Simulation summary

Crystal	Symmetry	Case	Method	Remark	Result
tetragonal InMn4Ti5	No. 123	double counting: fixed, kelvin: 600	r2SCAN+DMFT at 600 K with a fixed double counting	-	proportion of states on the magnetic ions at the poorer edge of the DMFT band gap, defined as 0 if the gap is absent or set by a broad band 0.00 %
Mg2VWO6	P21/c	-	r2SCAN+U	-	C44 79.3 GPa; C55 84.3 GPa; C66 105 GPa; C15 13.0 GPa; C25 1.5 GPa; C35 -3.3 GPa
orthorhombic Al5IrNiSr	No. 44	-	DFT (r2SCAN)	-	bare plasma frequency ω_pl 4.54 eV; rms band velocity at the Fermi level 6.09 ×10⁵ m/s; ρλ 15.2 ×10⁻¹⁶ Ω m²; minimum plasma frequency 3.60 eV; maximum plasma frequency 5.41 eV; ρλ along the most favorable axis 11.1 ×10⁻¹⁶ Ω m²
GaIn4N5	I-4m2	on the lattice of ScIn4N5	DFT (r2SCAN)	-	lowest ω_opt(Γ) (< 0 if imaginary) 82.47 cm⁻¹
CdSnO3	R-3c	+2% biaxial strain in the (0001) plane	DD-r2SCANH	-	absorption edge at α = 10 μm⁻¹ 3.986 eV; optical reflectivity at a wavelength of 589 nm 11.59 %; refractive index at 589 nm 2.032; absorption index k at 589 nm 0.000; refractive index at 193 nm 2.164; absorption index k at 193 nm 0.436
trigonal CrAgCaF6	No. 163	-	r2SCAN+U	-	m_h* (ab plane) 8.4 mₑ; hole effective mass along c 5.3 mₑ
triclinic C10H22N4O8	No. 1	-	r2SCAN+rVV10	-	n(C 2p) per atom summed over filled states 2.5; occupied C 2p band center relative to the valence band maximum -4.94 eV; n(H 1s) per atom summed over filled states 0.6; occupied H 1s band center relative to the valence band maximum -5.90 eV; n(O 2p) per atom summed over filled states 4.8; occupied O 2p band center relative to the valence band maximum -2.99 eV
La2RhPt	P21/m	-	DFT (r2SCAN)	-	real part of the relative permittivity at 633 nm 6.3; imaginary part of the dielectric constant at a wavelength of 633 nm 24
hexagonal WZnN2	No. 194	Ce_Zn defect, in equilibrium with the phases into which the crystal would decompose	r2SCAN with HSE06 band edges	further charges may be stable	formation energy in the +2 charge state with the Fermi level at the valence band maximum 1.30 eV; formation energy in the +1 charge state with the Fermi level at the valence band maximum 1.71 eV
tetragonal GeSe2 (germanium diselenide)	No. 137	-	r2SCAN+rVV10	-	total magnetic moment per atom 0.00 μB/atom
La3FeO6	Cmc21	-	DFT (r2SCAN)	-	formation energy from the elements -3.30 eV/atom
hexagonal GaTi4PN2	No. 187	-	DFT (r2SCAN)	-	optical reflectivity R at 450 nm 54 %; optical reflectivity R at 550 nm 56 %; optical reflectivity R at 633 nm 53 %; optical reflectivity R at 650 nm 52 %
tetragonal AlInHgTe4	No. 82	-	r2SCAN shifted to the HSE06 gap + spin-orbit coupling	-	refractive index in the long-wavelength limit 2.99; electronic dielectric constant 8.93; refractive index at 589 nm 3.65; long-wavelength refractive-index anisotropy 0.094; birefringence at a wavelength of 589 nm 0.161; threshold energy for direct absorption of 1 per micrometer 1.63 eV
YWN3	Pm	-	PET-MAD-S 1.6 (machine-learned potential)	-	lowest ω_opt(Γ) (< 0 if imaginary) 170.3 cm⁻¹
orthorhombic K2HgCl4·H2O	No. 55	(001) surface, top layer K2Cl2, then 2 H, from the bulk band edges	DFT (r2SCAN)	-	surface ionization potential 5.88 eV
melt-quenched amorphous Ga–As–S (23 at.% Ga, 37 at.% As and 40 at.% S)	-	-	r2SCAN+rVV10	a learned potential made the glass; this method failed its lab check; its conductivities tend to be low	Allen-Feldman thermal conductivity at 300 K 0.217 W/(m·K); D_th at 300 K 0.140 mm²/s